Computed values

Crystal & Space group & System & Theory & Remark & Result \\
\hline
MgHgTe2 & I-42d & - & r2SCAN+rVV10 & - & ΔH$_{f}$ -0.58 eV/atom \\
Ca8Pd2Zn & Cm & - & DFT-r2SCAN & - & density of states at the Fermi level 0.74 per eV per atom \\
Ag$_{4}$FeF$_{8}$ & C2/m & - & r2SCAN+U & metallic, and in good metals electrons carry most of the heat & bulk/shear modulus ratio 3.74; longitudinal speed of sound 3.10 km/s; speed of sound (transverse waves) 1.37 km/s; average acoustic velocity 1.55 km/s; θ$_{Debye}$ 181 K; κ$_{ph}$,min 0.50 W m⁻¹ K⁻¹ \\
Cs$_{3}$ZnH$_{5}$ & I4/mcm & barium on the cesium site, site 8h at 0.18 0.68 0, in equilibrium with the phases into which the crystal would decompose & r2SCAN with HSE06 band edges & further charges may be stable & formation energy in the +1 charge state with the Fermi level at the valence band maximum -1.82 eV; formation energy in the 0 charge state with the Fermi level at the valence band maximum 1.09 eV; formation energy in the -1 charge state with the Fermi level at the valence band maximum 5.24 eV \\
SrCa$_{2}$NpN$_{4}$ & Imma & - & DFT-r2SCAN & - & ΔE$_{hull}$ 69 meV per atom; cohesive energy per atom 4.96 eV/atom; density ρ 6.16 g/cm3; formation energy with SOC -1.295 eV/atom \\
Sc$_{3}$FeO & Pm$\bar{3}$m & -1.5% biaxial strain in the (111) plane & DFT-PBEsol & - & frequency of the lowest Γ-point optical mode (negative values denote imaginary frequencies) 111.9 cm⁻¹ \\
YZrAs & I4/mmm & neutral yttrium self-interstitial, 30-atom cell, from the pure elements & DFT-PBEsol & - & formation energy 4.91 eV \\
SnGeO4 & I41md & - & GW (G0W0@r2SCAN) & - & calculated direct band gap 3.58 eV; VBM quasiparticle weight Z 0.78; CBM quasiparticle weight Z 0.84; calculated fundamental gap including spin–orbit effects 3.59 eV; calculated direct band gap with SOC 3.59 eV \\
PrGeO & R$\bar{3}$m & - & DFT-r2SCAN & - & volume 19.8 Å^3/atom \\
sanmartinite (zinc tungsten oxide) & - & zinc vacancy, in the growth that favours it most & r2SCAN with HSE06 band edges & - & formation energy in the +3 charge state with the Fermi level at the valence band maximum 1.13 eV; formation energy in the +2 charge state with the Fermi level at the valence band maximum 1.71 eV; formation energy in the 0 charge state with the Fermi level at the valence band maximum 4.39 eV; formation energy in the -2 charge state with the Fermi level at the valence band maximum 6.39 eV \\
TiMoCrMn & F$\bar{4}$3m & - & DFT-r2SCAN & - & d$_{NN}$(Mo–Cr) 2.59 Å; d$_{NN}$(Ti–Cr) 2.59 Å; d$_{NN}$(Ti–Mn) 2.59 Å \\
C$_{11}$H$_{13}$Cl$_{2}$N$_{3}$OPt & P$\bar{1}$ & - & DFT-HSE06 & - & calculated direct band gap 3.42 eV; calculated fundamental gap including spin–orbit effects 3.14 eV; calculated direct band gap with SOC 3.16 eV \\
ordered MoAs$_{0.5}$P$_{0.5}$ & P$\bar{6}$m2 & - & DFT-HSE06 & - & density of states N(E) averaged over approximately E$_{F}$ ± 0.4 eV 0.349 states/eV per atom \\
In$_{3}$GaAs$_{2}$Sb$_{2}$ & Pmm2 & aluminum on the indium site (site 2 of 2), 1 in 12 & DFT-HSE06 & doubtful: it includes the strain energy of another functional's geometry & substitutional energy -0.30 eV \\
(110)-oriented WSi$_{2}$ contact on (001)-oriented silicon, with bismuth substituted for silicon at the interface & - & 1.12×10¹⁴ per cm² & DFT-HSE06 & an idealized interface; the same calculation in r2SCAN failed its lab check & energy with respect to the main interfacial site when replacing Si in the silicon interior 0.97 eV; energy difference ΔE (substitutional site in the 3rd Si atomic plane minus main interfacial site) 0.43 eV; E(Si site, 2nd atomic layer of Si) − E(main interface site) 0.01 eV; relative energy when substituting for Si in the first Si atomic layer (main interface site = 0) 0.00 eV; relative energy (Si site in bulk-like WSi$_{2}$ vs. main interface site) 3.65 eV \\
Ba$_{8}$In$_{8}$O$_{19}$ & Cm & carbon on the oxygen site, site 4b at 0.28 0.39 0.22, in the growth that favours it most & r2SCAN with HSE06 band edges & - & E$_{form}$ (E$_{F}$ at midgap) 3.83 eV \\